First-principles data

Boltzmann equation in r²SCAN+U run on copper(II) chromate (CuCrO₄) [P1̄] (remark: without scattering by spins) finished: r2SCAN+U Boltzmann-transport phonon thermal conductivity anisotropy factor (highest/lowest direction) at T = 300 K = 3.75, smallest principal value of the lattice thermal conductivity tensor at 300 K from the Boltzmann transport equation with r²SCAN+U = 1.79 W/m-K, r2SCAN+U BTE lattice thermal conductivity κ_lat at 300 K, averaged over x, y and z = 4.47 W/m-K, κl,avg at T = 300 K and grain size d = 20 nm from r²SCAN+U = 2.36 W/m-K